| formula | space group | system | functional | remark | result |
|---|---|---|---|---|---|
| tetragonal Pd5AuAs | P4/mmm, no. 123 | - | r2SCAN | - | field gradient Vzz (As) 2.13 ×10²¹ V/m²; field gradient's asymmetry (As) 0.00; quadrupole coupling size (As) 16.1 MHz; highest NQR line (As) 8.03 MHz |
| MnFeCo20Pd2 | Amm2 | - | PBEsol | doubtful: the cells may be in different spin or electronic states, so their differences needn't come from the stated change | net magnetic moment 1.5 μB per atom |
| orthorhombic Zr4SiGe3Te2Se2 | Fmm2, no. 42 | - | HSE06 | - | volume 21 Å³ per atom |
| monoclinic Ca2GaSbO6 | C2/m, no. 12 | - | HSE06 | - | formation energy -2.3 eV per atom |
| rock-salt TbAs(100)/tetragonal BaSrTi2O6(110) [perovskite (100)] interface | - | - | r2SCAN+rVV10 with HSE06 band edges | this method failed a lab check: a barrier's change between two metals on one substrate; 4f levels left out | electron barrier 0.178 eV; hole barrier 3.13 eV |
| AgCuAl2Se4 | I-42m | interstitial Se | r2SCAN with HSE06 band edges | - | unpaired electrons (charge +1) 1; unpaired electrons (charge 0) 0.00; unpaired electrons (charge -1) 1; unpaired electrons (charge -2) 0.00 |
| orthorhombic La3CO2 | Immm, no. 71 | - | r2SCAN | - | nearest neighbours (La–O) 2.60 Å; nearest neighbours (La–C) 2.63 Å |
| rhombohedral AlCrO3 | R-3, no. 148 | T = 600 K | r2SCAN+U | - | frequency below which heat is carried (50%) 132 cm-1; frequency below which heat is carried (90%) 333 cm-1 |
| rhombohedral ScMgBi2 | R3m, no. 160 | - | r2SCAN+rVV10 | - | field gradient Vzz (Sc) 0.36 ×10²¹ V/m²; field gradient's asymmetry (Sc) 0.00; quadrupole coupling size (Sc) 1.89 MHz; highest NQR line (Sc) 0.406 MHz; field gradient Vzz (Mg) -0.60 ×10²¹ V/m²; field gradient's asymmetry (Mg) 0.00 |
| tetragonal Ir3Ni | P4/mmm, no. 123 | - | MS-B86bl | - | volume 13 Å³ per atom |
| Mg3Mo2O8(SeO3) | P-1 | - | r2SCAN shifted to the HSE06 gap | - | refractive index at long wavelengths 2.02; electronic permittivity 4.09; refractive index at 589 nm 2.08; birefringence at long wavelengths 0.062; birefringence at 589 nm 0.065; Abbe number 25 |
| monoclinic VMo2NbS8 | Cm, no. 8 | neutral S antisite on the Mo site (S_Mo) (site 1 of 2), 24 atoms per supercell | r2SCAN+D3(BJ) | - | mean outward shift of the defect site's first shell of neighbours 0.080 Å; largest shift of a host atom 0.153 Å |
| LaZrS3 | Cmcm | - | r2SCAN | - | mean Bader charge (La) 1.85 e; mean Bader charge (Zr) 2.01 e; mean Bader charge (S) -1.29 e |
| orthorhombic Mg2AlTaN4 | Pmn21, no. 31 | - | r2SCAN | - | mean phonon frequency (Mg) 329 cm-1; mean phonon frequency (Al) 408 cm-1; mean phonon frequency (Ta) 188 cm-1; mean phonon frequency (N) 569 cm-1 |
| Nb3CoB7 | Cmcm | - | r2SCAN | - | electrons per atom (filled shells, Nb 4d) 4.1; band centre from the Fermi level (filled shells, Nb 4d) -4.32 eV; electrons per atom (filled shells, Co 3d) 7.8; band centre from the Fermi level (filled shells, Co 3d) -2.97 eV; electrons per atom (filled shells, B 2p) 2.5; band centre from the Fermi level (filled shells, B 2p) -6.12 eV |
| trigonal Pr9In3N2 | P-3m1, no. 164 | - | r2SCAN | - | shear modulus 34 GPa; Young's modulus 85 GPa |
| 3R-MoSSe | - | (0001)-plane biaxial strain: +1.5% | LDA | - | calculated smallest direct gap 1.415 eV |
| monoclinic CuAsO4 | C2/m, no. 12 | Cu vacancy defect (v_Cu), in equilibrium with the competing phases the host would decompose into | r2SCAN+rVV10 with HSE06 band edges | - | formation energy with Fermi level in mid gap 2.99 eV |
| tetragonal Fe2AlB2 | P4/mbm, no. 127 | - | r2SCAN | - | permittivity at 633 nm (ε1) 4.4; permittivity at 633 nm (ε2) 21 |
| hexagonal HfZrSbP | P-6m2, no. 187 | - | r2SCAN | - | elastic constant C33 213.2 GPa; elastic constant C44 115.6 GPa; Poisson's ratio (Hill average) 0.250; longitudinal speed of sound in a polycrystal 5.163 km/s; transverse speed of sound in a polycrystal 2.979 km/s; elastic Debye temperature 357.4 K |
| Zn8Ag | I4/mmm | - | r2SCAN | - | density of states within about 0.2 eV of the Fermi level 0.331 states/eV per atom |
| monoclinic Ba(N3)Br | P21/m, no. 11 | - | r2SCAN | - | electron density of states mass 1.1 m_e; effective density of conduction states at 300 K 2.7e+19 per cm³; distance to the next conduction band 0.36 eV; hole mass 4.3 m_e; hole density of states mass 7.1 m_e; effective density of valence states at 300 K 4.7e+20 per cm³ |
| Li2AgSn2 | I41/amd | - | r2SCAN+SOC | The undoped crystal's own electrons and holes change the coefficient by 10 μV/K or more up to 10²¹ per cm³ at 300 K, up to 10²¹ at 600 K and up to 10²¹ at 900 K, and the second set's often at heavier doping and lower temperature too. Those values hang on the overlap, and on giving electrons and holes the same relaxation time. r2SCAN can close a real gap | undoped Seebeck coefficient (600 K) 10 μV/K; undoped Seebeck coefficient (900 K) 14 μV/K |
| orthorhombic Sc2MgPd2 | Immm, no. 71 | - | r2SCAN | - | mean Bader basin volume (Sc) 12.5 Å³; mean Bader basin volume (Mg) 7.1 Å³; mean Bader basin volume (Pd) 31.6 Å³ |